Calculated properties

Compound, Space group, Method, Result
Co4IrPtNi2Si8, #8, GFN1-xTB (tight binding), unit cell volume 434.1 Å³; number of atoms in the cell 32
ZnSe, P63mc, MACE-MPA-0 (machine-learned potential), unit cell volume 380.2 Å³; number of formula units Z 8
NaLiGa2Te4, I-4, r²SCAN+rVV10, unit cell volume 506.7 Å³; number of formula units Z 2; volume per atom 31.67 Å³
indium(III) fluoride, #167, r2SCAN, "unit cell volume (hexagonal axes, 24 atoms) 355.0 Å³"
RbAgCu2H4, #216, HSE06, unit cell volume 427.7 Å³; number of atoms in the cell 32; volume per atom 13.36 Å³
Cu2CdSnSe3S, #8, r²SCAN+rVV10, unit cell volume 373.0 Å³; number of atoms in the cell 16; volume per atom 23.31 Å³
VFeCo, #107, r2SCAN, unit cell volume 72.06 Å³; number of atoms in the cell 6
ordered Rb0.5K1.5S, #115, PET-OMAD-S (machine-learned potential), unit cell volume (6 atoms) 204.9 Å³
CaY2ScBi4, #10, r²SCAN+rVV10, unit cell volume 244.1 Å³; number of formula units Z 1; volume per atom 30.51 Å³
orthorhombic tin(II) selenide, #62, optB86b-vdW, unit cell volume (8 atoms) 216.2 Å³; volume per atom 27.02 Å³
YInS2, #166, r²SCAN+rVV10, unit cell volume (hexagonal axes) 303.6 Å³; number of atoms in the cell 12
Ag3MoCl8, #21, r²SCAN+U+rVV10, unit cell volume (24 atoms) 578.6 Å³; volume per atom 24.11 Å³
Ag2HfF6, #164, PBE, unit cell volume (Z = 1) 145.4 Å³
BaCrCl4, #140, r²SCAN+U, unit cell volume (Z = 4) 688.6 Å³
TiNbO4, #109, r2SCAN, unit cell volume (24 atoms) 267.7 Å³
BAl5N5P, P3m1, LDA, unit cell volume (12 atoms) 126.9 Å³
MnFeO3, #5, r²SCAN+U, unit cell volume (Z = 4) 203.8 Å³
Co2TeO6, #163, r²SCAN+U, unit cell volume (18 atoms) 187.9 Å³; volume per atom 10.44 Å³
rock-salt hafnium mononitride, #225, r2SCAN, unit cell volume 91.80 Å³; number of atoms in the cell 8; volume per atom 11.47 Å³
ZnCP2, #122, HSE06, unit cell volume 795.8 Å³; number of formula units Z 8
Mo2Al3, I4/mmm, PBEsol, unit cell volume (Z = 2) 151.3 Å³
TiAgAl2, #123, PBE, unit cell volume 65.02 Å³; number of formula units Z 1
MgZnZr6O2, #225, PBEsol+U, unit cell volume 691.9 Å³; number of atoms in the cell 40; volume per atom 17.30 Å³
lanthanum scandium oxide, #156, PBE, unit cell volume (Z = 1) 70.89 Å³; volume per atom 14.18 Å³